With r2SCAN, we obtain for La$_{2}$MnNbN$_{5}$ (Cmc2$_{1}$) a cell volume V of 496.8 Å³, a number of formula units Z of 4 and a volume per atom of 13.80 Å³. With HSE06, we obtain for LiAl(PO4)(OH) (P-1) a volume of the unit cell of 161.5 Å³ and a number of formula units Z of 2. Calculations on Sr3TiMoO8 (R3m, No. 160) with PET-MAD-S 1.6 (machine-learned potential) yield a cell volume V (hexagonal axes, Z = 3) of 586.8 Å³ and a volume per atom of 15.05 Å³. Calculations on Ba$_{3}$Sr$_{2}$Ti$_{5}$O$_{15}$ (C2/m) with AM05 yield a unit cell volume of 614.0 Å³, a number of formula units Z of 2 and a volume per atom of 12.28 Å³. Calculations on LiBC$_{5}$ (Amm2) with PBE yield a volume of the conventional unit cell (14 atoms) of 130.7 Å³. With MACE-MPA-0 (machine-learned potential), we obtain for corundum-type In$_{2}$O$_{3}$ a volume of the conventional unit cell (hexagonal axes, 30 atoms) of 397.1 Å³. With r2SCAN+U, we obtain for CCTO (CaCu$_{3}$Ti$_{4}$O$_{12}$) a conventional cell volume of 404.4 Å³ and a number of formula units Z of 2. Calculations on ZrTiS$_{4}$ (P-4m2) with PBEsol yield a cell volume of 112.8 Å³ and a number of atoms in the cell of 6. Calculations on CsPt$_{3}$In$_{5}$Ga (R-3m) with r2SCAN+rVV10 yield a unit cell volume (hexagonal axes) of 1556 Å³ and a number of formula units Z of 6. With PBEsol, we obtain for MgCd4Se2Te3 (R3m) a cell volume V (hexagonal axes) of 944.6 Å³, a number of formula units Z of 3 and a volume per atom of 31.49 Å³. With LAK, we obtain for ZrRhAgSn (F-43m) a conventional cell volume (Z = 4) of 305.6 Å³. With r2SCAN, we obtain for Na$_{3}$BiO$_{4}$ (P2/c) a unit-cell volume of 206.2 Å³ and a number of atoms in the cell of 16. With r2SCAN, we obtain for Ca2LaPd9 (R-3m) a volume of the conventional unit cell (hexagonal axes) of 667.8 Å³ and a number of formula units Z of 3. With r2SCAN+rVV10, we obtain for NaTl2YCl6 (I4/m) a unit cell volume (Z = 2) of 558.6 Å³ and a volume per atom of 27.93 Å³. Calculations on Pt$_{15}$AgZn$_{4}$ (P4/mmm) with r2SCAN yield a volume of the unit cell of 298.8 Å³ and a number of atoms in the cell of 20. With PBEsol, we obtain for Li2MnTa3O8 (R3m) a unit cell volume (hexagonal axes) of 474.8 Å³ and a number of formula units Z of 3. Calculations on Ti2PdAl8 (P4/mmm) with WC yield a volume of the unit cell (11 atoms) of 176.4 Å³ and a volume per atom of 16.03 Å³. Calculations on Li$_{2}$CdRuF$_{8}$ (Cmmm) with r2SCAN yield a cell volume of 291.1 Å³ and a number of atoms in the cell of 24. With r2SCAN, we obtain for Hf$_{5}$In (Cmmm) a unit cell volume of 263.5 Å³, a number of atoms in the cell of 12 and a volume per atom of 21.96 Å³. Calculations on Ag$_{4}$Cl$_{2}$IBr (I-4) with PBEsol yield a unit cell volume (16 atoms) of 450.7 Å³. With PBE, we obtain for rock-salt AgCl a cell volume V of 176.8 Å³, a number of atoms in the cell of 8 and a volume per atom of 22.10 Å³. Calculations on Ga$_{2}$AlAs$_{3}$ (I-4m2) with PBEsol yield a unit cell volume of 273.3 Å³ and a number of formula units Z of 2. Calculations on BaMnP$_{2}$Se$_{8}$ (P-3) with PBEsol yield a cell volume V of 282.2 Å³ and a number of atoms in the cell of 12. With LDA, we obtain for LiNCO (R3m) a conventional cell volume (hexagonal axes, Z = 3) of 118.8 Å³.